Simulation summary

rev-vdW-DF2 gives PtSSeTe2Ti (P1, No. 1) (remark: doubtful: it relaxed to a cell whose proportions differ from the given one's by over 8%) a cell volume V of 276.2 Å³ and a number of atoms in the cell of 12.
PET-OMat-S+D3(BJ) (machine-learned potential) gives BiSbSe2Te (R3m, No. 160) a unit cell volume (hexagonal axes) of 437.3 Å³ and a number of atoms in the cell of 15.
SevenNet-0 (machine-learned potential) predicts that Hf3WO8 (P1) has a conventional cell volume (12 atoms) of 140.3 Å³.
DFT-PBEsol gives HgBe2Te3 (Imm2) a unit-cell volume of 306.6 Å³ and a number of formula units Z of 2.
DFT-PBEsol gives MoSi (Pnma, No. 62) a unit cell volume (8 atoms) of 118.1 Å³.
DFT-r2SCAN gives HfO8Sn2Ti (Imm2, No. 44) a cell volume V of 283.5 Å³ and a number of formula units Z of 2.
r²SCAN+rVV10 predicts that Al2Ba7Se9 (P312, No. 149) has a unit cell volume (Z = 1) of 642.1 Å³.
DFT-r2SCAN predicts that Cu2S2Se2SnZn (C2, No. 5) has a conventional cell volume (16 atoms) of 342.2 Å³ and a volume per atom of 21.39 Å³.
r²SCAN+U gives ScCrTeO6 (P-31c) a unit-cell volume (18 atoms) of 201.4 Å³.
r²SCAN+rVV10 predicts that O3PdSr2 (Immm, No. 71) has a unit-cell volume of 178.4 Å³ and a number of formula units Z of 2.
DFT-PBEsol predicts that HfO5W (Pmma, No. 51) has a unit cell volume (14 atoms) of 174.8 Å³ and a volume per atom of 12.49 Å³.
DFT-PBEsol predicts that CaSiH6 (R-3) has a volume of the unit cell (hexagonal axes) of 211.6 Å³ and a number of formula units Z of 3.
PET-MAD-S 1.6 (machine-learned potential) gives ordered Cd0.5Mg0.5S0.5Te0.5 (P3m1, No. 156) a cell volume V of 116.1 Å³ and a number of atoms in the cell of 4.
DFT-PBE predicts that P2Rh2Sr (I4/mmm, No. 139) has a cell volume V of 186.6 Å³ and a number of formula units Z of 2.
DFT-r2SCAN gives Ti8O2N3 (C2/m) a volume of the conventional unit cell (Z = 2) of 297.7 Å³.
DFT (LDA) gives rosiaite-type lead metaantimonate a unit cell volume of 128.8 Å³ and a number of formula units Z of 1.
WC gives K2Li4AsSb (Pmm2) a volume of the conventional unit cell of 201.2 Å³ and a number of formula units Z of 1.
DFT-r2SCAN predicts that yttrium nitride (P6_3/mmc, No. 194) has a volume of the conventional unit cell of 68.60 Å³, a number of atoms in the cell of 4 and a volume per atom of 17.15 Å³.
r²SCAN+rVV10 gives NaDyTe2 (R-3m) a unit cell volume (hexagonal axes, 12 atoms) of 370.9 Å³.
PET-OMAD-S (machine-learned potential) gives AuCu2Rh (P4/mmm, No. 123) a cell volume V (Z = 1) of 53.40 Å³.
PET-OMat-S (machine-learned potential) gives SrPbFeNbO6 (F-43m) (remark: not the ground state) a unit cell volume of 506.2 Å³ and a number of formula units Z of 4.
DFT-r2SCAN gives Sc4Cu2O (I4/mmm) a cell volume V (Z = 2) of 240.8 Å³.
DFT-r2SCAN gives Cd5KTi (P1, No. 1) a volume of the unit cell (Z = 10) of 1757 Å³ and a volume per atom of 25.10 Å³.
MS-PBEl gives CLuSSc (R3m, No. 160) a unit cell volume (hexagonal axes) of 197.8 Å³, a number of formula units Z of 3 and a volume per atom of 16.48 Å³.
r²SCAN+D3(BJ) predicts that rock-salt cadmium oxide has a conventional cell volume (Z = 4) of 104.3 Å³.
DFT-PBE gives pre-perovskite lead titanate (I4/m, No. 87) a unit cell volume (Z = 8) of 610.7 Å³.
DFT-r2SCAN predicts that MgTl (R-3m, No. 166) has a cell volume (hexagonal axes, Z = 30) of 1481 Å³.
r²SCAN+U predicts that Co4GaLiO8 (P6_3mc, No. 186) has a conventional cell volume of 247.5 Å³ and a number of atoms in the cell of 28.
PET-OMat-S (machine-learned potential) gives ordered Sb2SeS0.5Te1.5 (Cm, No. 8) a unit cell volume (20 atoms) of 625.5 Å³.
DFT-r2SCAN predicts that Cd3Mg2S4Te (Cm, No. 8) has a volume of the unit cell of 517.6 Å³, a number of formula units Z of 2 and a volume per atom of 25.88 Å³.
DFT-PBE predicts that Ac2BaO7Sc2 (I4/mmm, No. 139) has a conventional cell volume (Z = 2) of 367.9 Å³.
DFT-r2SCAN predicts that Bi2Ti6Zn (P-62m, No. 189) has a unit cell volume (9 atoms) of 169.6 Å³ and a volume per atom of 18.84 Å³.